Calculated properties

Crystal	Symmetry	Functional	Result
BaBS3	P1, triclinic	r2SCAN+rVV10	cell volume V 251.4 Å³; number of formula units Z 2
Ba7Sr	P4/mmm, tetragonal	r2SCAN meta-GGA	unit-cell volume 510.4 Å³; number of atoms in the cell 8
PbSnTe2	P-1, triclinic	r2SCAN+rVV10	unit cell volume (16 atoms) 526.5 Å³
MgZnSSe	P63mc	GGA-PBEsol	unit cell volume 180.2 Å³; number of atoms in the cell 8
La3GaO6	Cmc21	r2SCAN meta-GGA	cell volume V (Z = 4) 632.4 Å³; volume per atom 15.81 Å³
beryllium selenide	P-3m1, trigonal	r2SCAN+D3(BJ)	unit cell volume 73.06 Å³; number of atoms in the cell 4; volume per atom 18.27 Å³
Bi25GaO39	P1, triclinic	r2SCAN meta-GGA	unit cell volume 1073 Å³; number of formula units Z 1
K2NiF4-type Sr2VO4	-	GGA-PBEsol	unit cell volume (14 atoms) 179.3 Å³; volume per atom 12.81 Å³
HgSnSTe	P4/mmm, tetragonal	GGA-PBEsol	cell volume (Z = 1) 102.8 Å³
Sc6Li2CdGa3	Immm, orthorhombic	r2SCAN meta-GGA	volume of the conventional unit cell (24 atoms) 467.9 Å³
famatinite Cu3SbS4	I-42m, tetragonal	GGA-PBEsol	unit cell volume 303.3 Å³; number of atoms in the cell 16
PaGeTe	P4/nmm, tetragonal	optB86b-vdW	unit cell volume 148.9 Å³; number of atoms in the cell 6